Calculated properties

Q: What does DFT (PBEsol) give for Ti3NbSi4 in Pmmm?
A: The cell volume V is 115.8 Å³ and the number of atoms in the cell is 8.

Q: What does PET-OMat-S (machine-learned potential) give for MnP-type NiSi in Pnma?
A: The cell volume V (8 atoms) is 96.96 Å³ and the volume per atom is 12.12 Å³.

Q: What does r2SCAN-L give for PtSi2 in Pnnm?
A: The cell volume V is 97.13 Å³ and the number of formula units Z is 2.

Q: What does DFT (r2SCAN) give for Li2TlAsS4 in I-42m?
A: The cell volume V (16 atoms) is 361.0 Å³.

Q: What does PET-OMAD-S (machine-learned potential) give for Y4PAsSb2 in P2/m?
A: The cell volume V is 204.6 Å³ and the number of atoms in the cell is 8.

Q: What does DFT (r2SCAN) give for tetragonal Cs2AgF4?
A: The cell volume V is 292.3 Å³ and the number of formula units Z is 2.

Q: What does r2SCAN0 give for Er6MnAl5O18 in P2_1?
A: The cell volume V (60 atoms) is 600.6 Å³ and the volume per atom is 10.01 Å³.

Q: What does r2SCAN+D4 give for Rb2LuInI6 in Fm-3m?
A: The cell volume V is 1925 Å³ and the number of atoms in the cell is 40.

Q: What does r2SCAN+rVV10 give for paralaurionite (Pb(OH)Cl)?
A: The cell volume V (16 atoms) is 276.2 Å³.

Q: What does hybrid DFT (HSE06) give for Sc2HfN3 in P-3m1?
A: The cell volume V (6 atoms) is 68.19 Å³.

Task: estimate the DFT (r2SCAN) result for ZnHfTiO5 in Pmma.
Answer: cell volume V 396.8 Å³, number of formula units Z 4 and volume per atom 12.40 Å³

Task: estimate the MACE-MPA-0 (machine-learned potential) result for Co2PtNi2Al5 in P4/mmm.
Answer: cell volume V 123.5 Å³, number of atoms in the cell 10 and volume per atom 12.35 Å³